| Crystal | Functional | Result |
|---|---|---|
| rhombohedral LaAlO₃ (011̄2)/CaI₂ (0001) interface | r²SCAN+rVV10 | shortest nearest-neighbor distance across the interface 3.18 angstrom |
| TaSi₂ (101̄0)/CuBr (110) interface | r²SCAN+rVV10 | shortest nearest-neighbor distance across the interface 2.28 angstrom; interfacial dipole energy -1.08 eV |
| TiAlN₂ (001) [rock salt (100)]/BaI₂ (100) interface | r²SCAN+rVV10 | shortest nearest-neighbor distance across the interface 2.98 angstrom; interfacial dipole energy -1.56 eV |
| VIr₃ (100)/Sr₂Ta₂O₇ (010) interface | r²SCAN+rVV10 | shortest nearest-neighbor distance across the interface 1.92 angstrom; interfacial dipole energy 1.94 eV |
| cubic C (111)/MgB₄ (100) interface | r²SCAN+rVV10 | shortest nearest-neighbor distance across the interface 1.66 angstrom |
| Al (110)/tetragonal GeO₂ (110) interface, fit 3 | r²SCAN+rVV10 | shortest nearest-neighbor distance across the interface 1.83 angstrom; interfacial dipole energy -1.58 eV |
| rhombohedral LaAlO₃ (011̄2)/Cd₂GeAs₄ (001) interface | r²SCAN+rVV10 | shortest nearest-neighbor distance across the interface 1.77 angstrom |
| Fe₃Al (111)/PtTe₂ (0001) interface | r²SCAN+rVV10 | shortest nearest-neighbor distance across the interface 2.59 angstrom |
| SrSn (010)/Pd₄Se (100) interface | r²SCAN+rVV10 | shortest nearest-neighbor distance across the interface 2.54 angstrom; ΔΦ (SrSn relative to Pd₄Se) -2.70 eV |
| LaCuOS (001)/SrBi₂Ta₂O₉ (100) interface | r²SCAN+rVV10 | shortest nearest-neighbor distance across the interface 1.95 angstrom; interfacial dipole energy -1.16 eV |
| WN (101̄0)/PbF₄ (001) interface | r²SCAN+rVV10 | shortest nearest-neighbor distance across the interface 1.82 angstrom; interfacial dipole energy -3.32 eV |
| trigonal SiO₂ (101̄0)/SrSb₂O₆ (101̄1) interface | r²SCAN+rVV10 | shortest nearest-neighbor distance across the interface 1.63 angstrom |